First-principles data

N-terminated diamond(100)–ScPd interface by r2SCAN with HSE06 band edges (remark: this method failed its lab check) -> electron barrier 3.72 eV, hole barrier 1.58 eV
NiAl(110)/polar orthorhombic hafnia-structured ZrO2(110) by r2SCAN+rVV10 with HSE06 band edges -> electron barrier 1.73 eV